{"formula": "ScCoRuAl", "sg": "F-43m, no. 216", "xc": "DFT-r2SCAN", "nearest neighbours (Co–Al) [Å]": 2.64, "nearest neighbours (Sc–Ru) [Å]": 2.64}
{"formula": "ZrPt2Zn", "sg": "Fm-3m, no. 225", "xc": "DFT-r2SCAN", "nearest neighbours (Pt–Zn) [Å]": 2.78, "nearest neighbours (Zr–Pt) [Å]": 2.78}
{"formula": "Ta10Nb", "sg": "C2/m, no. 12", "xc": "DFT-r2SCAN", "nearest neighbours (Ta–Nb) [Å]": 2.85, "nearest neighbours (Ta–Ta) [Å]": 2.85}
{"formula": "Ce3MnGaS7", "sg": "P63, no. 173", "xc": "DFT-r2SCAN", "nearest neighbours (Ga–S) [Å]": 2.24, "nearest neighbours (Mn–S) [Å]": 2.55, "nearest neighbours (Ce–S) [Å]": 2.85}
{"formula": "MnBr2Cl2", "sg": "C2/c, no. 15", "xc": "r²SCAN+U+rVV10", "nearest neighbours (Mn–Cl) [Å]": 2.27, "nearest neighbours (Mn–Br) [Å]": 2.46}
{"formula": "Y3Zn3Ga8", "sg": "Immm, no. 71", "xc": "DFT-r2SCAN", "nearest neighbours (Ga–Ga) [Å]": 2.52, "nearest neighbours (Zn–Ga) [Å]": 2.56, "nearest neighbours (Y–Ga) [Å]": 3.05}
{"formula": "LaPu2I6", "sg": "C2/m, no. 12", "xc": "r²SCAN+rVV10", "nearest neighbours (Pu–I) [Å]": 3.15, "nearest neighbours (La–I) [Å]": 3.20}
{"formula": "Sr2Ir12Si7", "sg": "P-3, no. 147", "xc": "DFT-r2SCAN", "nearest neighbours (Ir–Si) [Å]": 2.38, "nearest neighbours (Sr–Si) [Å]": 3.10}
{"formula": "BaLaIrO6", "sg": "P312", "xc": "DFT-r2SCAN", "nearest neighbours (Ir–O) [Å]": 1.90, "nearest neighbours (La–O) [Å]": 2.37, "nearest neighbours (Ba–O) [Å]": 2.70}
{"formula": "Y6AlS5", "sg": "C2/m", "xc": "DFT-r2SCAN", "nearest neighbours (Y–S) [Å]": 2.80, "nearest neighbours (Y–Al) [Å]": 2.82}
{"formula": "Ca2CoIr3Ge4", "sg": "P-4m2", "xc": "DFT-r2SCAN", "nearest neighbours (Co–Ge) [Å]": 2.43, "nearest neighbours (Ir–Ge) [Å]": 2.43, "nearest neighbours (Ca–Ge) [Å]": 3.18}
{"formula": "Ba7Ca5", "sg": "C2/m", "xc": "DFT-r2SCAN", "nearest neighbours (Ca–Ca) [Å]": 3.93, "nearest neighbours (Ba–Ca) [Å]": 4.11, "nearest neighbours (Ba–Ba) [Å]": 4.16}
{"formula": "MoPd12Au3", "sg": "P4/mmm, no. 123", "xc": "DFT-r2SCAN", "nearest neighbours (Mo–Pd) [Å]": 2.71, "nearest neighbours (Pd–Pd) [Å]": 2.71, "nearest neighbours (Pd–Au) [Å]": 2.79}
{"formula": "Sc3Ni4As4", "sg": "Immm", "xc": "DFT-r2SCAN", "nearest neighbours (Ni–As) [Å]": 2.34, "nearest neighbours (Sc–As) [Å]": 2.73}
{"formula": "CuAgAl", "sg": "P21/m, no. 11", "xc": "DFT-r2SCAN", "nearest neighbours (Cu–Cu) [Å]": 2.62, "nearest neighbours (Cu–Al) [Å]": 2.63, "nearest neighbours (Ag–Al) [Å]": 2.65}
{"formula": "LiTlBaCl4", "sg": "P21/m, no. 11", "xc": "r²SCAN+rVV10", "nearest neighbours (Li–Cl) [Å]": 2.28, "nearest neighbours (Ba–Cl) [Å]": 3.05, "nearest neighbours (Tl–Cl) [Å]": 3.10}
{"formula": "La2AuZn4Al3", "sg": "P-4m2, no. 115", "xc": "DFT-r2SCAN", "nearest neighbours (Zn–Al) [Å]": 2.51, "nearest neighbours (Au–Zn) [Å]": 2.61, "nearest neighbours (La–Al) [Å]": 3.31}
{"formula": "YGeS", "sg": "P4/nmm, no. 129", "xc": "DFT-r2SCAN", "nearest neighbours (Ge–Ge) [Å]": 2.66, "nearest neighbours (Y–S) [Å]": 2.76}
{"formula": "HfV4B2", "sg": "Cmmm, no. 65", "xc": "DFT-r2SCAN", "nearest neighbours (B–B) [Å]": 1.77, "nearest neighbours (V–B) [Å]": 2.32, "nearest neighbours (Hf–B) [Å]": 2.57}
{"formula": "La2ScTiS6", "sg": "P21/c, no. 14", "xc": "DFT-r2SCAN", "nearest neighbours (Ti–S) [Å]": 2.45, "nearest neighbours (Sc–S) [Å]": 2.53, "nearest neighbours (La–S) [Å]": 2.89}
{"formula": "Mg2Ni3Rh", "sg": "R-3m, no. 166", "xc": "DFT-r2SCAN", "nearest neighbours (Ni–Ni) [Å]": 2.39, "nearest neighbours (Ni–Rh) [Å]": 2.47, "nearest neighbours (Mg–Rh) [Å]": 2.81}
{"formula": "Y2Cu2Te", "sg": "P-6m2, no. 187", "xc": "DFT-r2SCAN", "nearest neighbours (Cu–Cu) [Å]": 2.38, "nearest neighbours (Y–Cu) [Å]": 3.01, "nearest neighbours (Y–Te) [Å]": 3.17}
{"formula": "TaAu4", "sg": "I4/mmm", "xc": "DFT-r2SCAN", "nearest neighbours (Ta–Au) [Å]": 2.85, "nearest neighbours (Au–Au) [Å]": 2.92}
{"formula": "HfRhPt2", "sg": "P4/mmm, no. 123", "xc": "DFT-r2SCAN", "nearest neighbours (Hf–Rh) [Å]": 2.79, "nearest neighbours (Pt–Pt) [Å]": 2.79}